Task: estimate the r2SCAN result for PdY [No. 62].
Answer: formation energy -0.92 eV/atom
Experimentally, PdY (phase not stated) has a formation enthalpy of -190 kJ/mol (298 K, high temperature calorimetry).

Q: What does r2SCAN with HSE06 band edges give for Ag on the In site in In2AuAgO4 [No. 187] (in equilibrium with the competing phases the host would decompose into) (remark: further charges may be stable)?
A: The formation energy with Fermi level at valence band top (charge -1) is 1.14 eV and the formation energy with Fermi level at valence band top (charge -2) is 2.48 eV.

Q: What does SCAN give for B20 AlPt (uniaxial strain ε = -0.8% along [001])?
A: The density of states within about 0.2 eV of the Fermi level is 0.183 states/eV per atom.

Q: What does r2SCAN give for Al6ZnAg12 [No. 148]?
A: The absorption of a small sphere in water (400 to 700 nm) is 15 μm²/μm³ and the absorption of a small sphere in water (700 to 1350 nm) is 2.9 μm²/μm³.

Q: What does r2SCAN give for SnIrMgSc [No. 216]?
A: The energy above hull is 102 meV/atom, the cohesive energy is 4.63 eV/atom, the density is 8.94 g/cm³ and the formation energy with spin-orbit coupling is -0.589 eV/atom.

Q: What does r2SCAN give for TaMo2Cr [F-43m]?
A: The interband ε2 (3 eV) is 26 and the interband ε2 (5 eV) is 16.

Q: What does r2SCAN give for Bi2SnMg8 [No. 12]?
A: The bulk modulus is 40 GPa.

Task: estimate the r2SCAN with spin–orbit coupling result for Sr5GeSb2 [Pnma].
Answer: r2SCAN gap with the coupling 0.72 eV

Q: What does r2SCAN give for SrZnIn [P-6m2]?
A: The quadrupole coupling size (Zn) is 28.3 MHz, the highest NQR line (Zn) is 8.48 MHz, the field gradient Vzz (In) is 17.1 ×10²¹ V/m², the field gradient's asymmetry (In) is 0.00, the quadrupole coupling size (In) is 319 MHz and the highest NQR line (In) is 53.2 MHz.

Q: What does r2SCAN give for Zr3Zn5 [Cmmm]?
A: The unscreened plasma energy of free electrons is 3.57 eV, the least unscreened plasma energy over polarisations is 3.34 eV, the lowest plasmon is 14.97 eV, the sunlight absorbed by an opaque piece is 45 %, the daylight through a 10 nm film is 22 % and the width of hyperbolic range is 0.00 eV.

Task: estimate the r2SCAN+rVV10 with HSE06 band edges result for 1L-LaOI/1L-MoTe2.
Answer: electron barrier from the lower sheet into the upper 1.20 eV

Q: What does r2SCAN+U give for Na3LaMn3O15As3 [No. 176]?
A: The hole mass (in the ab plane) is 24 m_e and the hole mass (along c) is 1.9 m_e.

Task: estimate the r2SCAN result for NbZr4Te4 [No. 87].
Answer: quadrupole coupling size (Nb) 80.8 MHz, highest NQR line (Nb) 13.5 MHz, field gradient Vzz (Te) 11.2 ×10²¹ V/m² and field gradient's asymmetry (Te) 0.02

Task: estimate the r2SCAN result for ordered BaIn2Ga1.5Al0.5 [No. 115].
Answer: density 6.12 g/cm³

Q: What does r2SCAN+rVV10 give for MoTaTe4 [No. 31]?
A: The nearest neighbours (Mo–Te) is 2.72 Å and the nearest neighbours (Ta–Te) is 2.75 Å.

Task: estimate the r2SCAN+rVV10 result for C6H4Ag2N4 [No. 14].
Answer: energy above hull 310 meV/atom, cohesive energy 4.90 eV/atom and density 3.33 g/cm³

Task: estimate the r2SCAN result for Al4CoZnO8 [No. 216].
Answer: volume 9.4 Å³/atom

Task: estimate the BEEF-vdW result for C15 Zn2Hf [No. 227].
Answer: formation energy -0.19 eV/atom

Q: What does HSE06 give for NaBiTi2O6 (sodium bismuth titanate) [No. 25]?
A: The formation energy is -2.52 eV/atom.

Q: What does r2SCAN give for a (001)-oriented surface of Ca2SiF8 [No. 12] (terminated by Ca over 3 F, from the bulk band edges)?
A: The surface electron affinity is -0.62 eV.

Task: estimate the r2SCAN with spin–orbit coupling result for holes in CuPt-ordered InAs0.5P0.5 [No. 160] (remark: The undoped crystal's own electrons and holes change the coefficient by 10 μV/K or more up to 10¹⁸ per cm³ at 600 K and up to 10¹⁹ at 900 K, and the second set's often at heavier doping and lower temperature too. Those values, of which some even have their sign reversed, hang on the gap, and on giving electrons and holes the same relaxation time. r2SCAN usually makes a gap too narrow. HSE06 gives these bands a gap of 0.74 eV).
Answer: Seebeck coefficient at 600 K (doping 1e+18 per cm³) 518 μV/K, Seebeck coefficient at 600 K (doping 1e+19 per cm³) 363 μV/K, Seebeck coefficient at 600 K (doping 1e+20 per cm³) 195 μV/K and Seebeck coefficient at 600 K (doping 1e+21 per cm³) 79 μV/K

Q: What does r2SCAN give for TaAm2YO6 [No. 14]?
A: The sizes of spin moments (with spin-orbit coupling, Am) is 5.90 μB.

Q: What does r2SCAN+rVV10 give for Sr(BF4)2 (strontium tetrafluoroborate) [No. 164]?
A: The formation energy is -3.47 eV/atom.
Experimentally, Sr(BF4)2 (phase not stated) has a formation enthalpy of -921 kcal/mol (298 K).

Task: estimate the r2SCAN result for Sn2Rh3 [No. 164].
Answer: permittivity at 633 nm (ε1) 0.36 and permittivity at 633 nm (ε2) 18

Q: What does r2SCAN give for Al2Au2Sr [No. 129] (remark: metallic, and in good metals electrons carry most of the heat)?
A: The electronic thermal conductivity by Wiedemann Franz at 300 K is 30 W/(m K), the bulk over shear modulus is 2.74, the longitudinal sound speed is 3.82 km/s, the transverse sound speed is 1.89 km/s, the mean sound speed is 2.13 km/s, the Debye temperature is 229 K and the minimum lattice thermal conductivity is 0.55 W/(m K).

Task: estimate the r2SCAN result for ScTiP [P4/nmm].
Answer: colour CIELAB (L*) 72, colour CIELAB (a*) -1, colour CIELAB (b*) 4 and colour CIELAB (C*) 4

Q: What does r2SCAN+rVV10 give for CsGdCdTe3 [Cmcm]?
A: The largest spin moment within a sphere is 7.03 μB and the best other order less best altermagnet is -0.9 meV per magnetic atom.

Q: What does r2SCAN give for HfZrNi [Fmmm]?
A: The mean Bader basin volume (Hf) is 18.3 Å³, the mean Bader basin volume (Zr) is 17.8 Å³ and the mean Bader basin volume (Ni) is 17.9 Å³.

Q: What does r2SCAN give for CeB2C2 [No. 127]?
A: The magnetic moment is 0.00 μB/atom.

Q: What does r2SCAN give for Na2Hg3S4 [Pbca]?
A: The r2SCAN gap without the coupling is 1.66 eV.

Q: What does sX-LDA give for alpha-Cs2CdI4 [P21/m]?
A: The theoretical widest gap near the Fermi level is 3.402 eV and the theoretical gap between filled and empty levels is 3.402 eV.

Q: What does r2SCAN give for Sn6Co4Sc [No. 121]?
A: The states at the Fermi level per eV per atom of its element (Sc 3d) is 0.55, the states at the Fermi level per eV per atom of its element (Co 3d) is 0.67, the states at the Fermi level per eV per atom of its element (Sn 5s) is 0.023 and the states at the Fermi level per eV per atom of its element (Sn 5p) is 0.18.